Within r2SCAN+rVV10, InEu₃P₃ in Pnma is found to have a slope of ln(magnetic moment) vs. ln(volume) of 0.01 and a bulk modulus of elasticity of 48.6 GPa. a Ti₂AlC(0001) [P6₃/mmc] contact to As₂Te₃(100) [C2/m] was studied in r2SCAN+rVV10 with HSE06 band edges (remark: this method failed a lab check: a barrier's change between two metals on one substrate), where its n-type barrier height equals 0.56 eV and its p-type barrier height equals 0.10 eV. GaPd₁₂Fe₃ in P4/mmm was studied in DFT-r2SCAN (remark: metallic, and in good metals electrons carry most of the heat), where its B/G equals 2.82, its P-wave velocity VP equals 5.00 km/s, its transverse acoustic velocity equals 2.45 km/s, its vm equals 2.75 km/s, its Debye temperature (ΘD) equals 337 K and its minimum phonon thermal conductivity equals 0.93 W/mK. IrPtCu in C2/m was studied in DFT-PBEsol, where its ρ equals 18.23 g/cm^3, its avg. NN distance rNN equals 2.634 Å, its lattice constant a equals 11.78 Å, its cell parameter along the b axis equals 2.684 Å, its c-axis length equals 5.315 Å and its cell angle beta (conventional cell) equals 102.2 degrees. Within DFT-r2SCAN, ZnAu₄Y₂Si₃ in P4̄m2 is found to have an imaginary dielectric function ε2 (interband only) at 3 eV of 13 and an imaginary dielectric function ε2 (interband only) at 5 eV of 7.5. Within DFT-HSE06, a neutral Ag antisite on the Au site in ZnAgAu₄Mg₂ in P4/mmm (calculated in a cell of 32 atoms) is found to have a DOS within ~0.4 eV of EF of 0.238 states/eV per atom. Mg₃Y₂Ba in P4/mmm was studied in DFT-r2SCAN, where its elastic modulus c11 equals 39.0 GPa, its elastic modulus c12 equals 22.8 GPa, its elastic modulus c13 equals 26.1 GPa, its elastic modulus c33 equals 44.1 GPa, its elastic modulus c44 equals 26.5 GPa and its elastic modulus c66 equals 34.6 GPa. N₂H₈InF₅ in C2/c was studied in r2SCAN+rVV10, where its energy above hull (E_hull) equals 0.0 meV atom⁻¹, its cohesive energy Ec equals 3.66 eV/atom and its ρ equals 2.76 g/cm^3.